- HfSnGeSiO8 (Imm2, orthorhombic): PBEsol conventional cell volume 252.0 Å³, number of atoms in the cell 24
- CsSrVBr6 (P312, trigonal): r2SCAN+U+rVV10 conventional cell volume (9 atoms) 358.0 Å³
- ordered Ge0.75Sn0.25 (P-3m1, trigonal): SevenNet-l3i5 (machine-learned potential) conventional cell volume (8 atoms) 213.3 Å³
- Pb2TeBrCl (C2/m): r2SCAN+rVV10 conventional cell volume (Z = 4) 669.2 Å³